Task: estimate the r²SCAN result for tetragonal CrFe6Ge [P4/mmm].
Answer: unscreened plasma energy of free electrons 4.31 eV, least unscreened plasma energy over polarisations 3.40 eV, lowest plasmon 16.32 eV, plasmonic quality −ε1/ε2 at 633 nm 0.13, sunlight absorbed by an opaque piece 38 % and daylight through a 10 nm film 15 %

Q: What does r²SCAN give for tetragonal Ga5Mg2 [I4/mmm]?
A: The unscreened plasma energy of free electrons is 4.91 eV, the least unscreened plasma energy over polarisations is 3.71 eV, the lowest plasmon is 13.73 eV, the sunlight absorbed by an opaque piece is 32 %, the daylight through a 10 nm film is 7 % and the width of hyperbolic range is 0.00 eV.

Task: estimate the r²SCAN result for orthorhombic CZnZr3 [Cmmm].
Answer: unscreened plasma energy of free electrons 3.09 eV, least unscreened plasma energy over polarisations 2.02 eV, lowest plasmon 16.61 eV, sunlight absorbed by an opaque piece 46 %, daylight through a 10 nm film 28 % and width of hyperbolic range 0.00 eV

Task: estimate the r²SCAN result for LaCuP2 [P4/nmm].
Answer: unscreened plasma energy of free electrons 4.89 eV, least unscreened plasma energy over polarisations 0.91 eV, lowest plasmon 15.40 eV, sunlight absorbed by an opaque piece 49 %, daylight through a 10 nm film 39 % and width of hyperbolic range 1.12 eV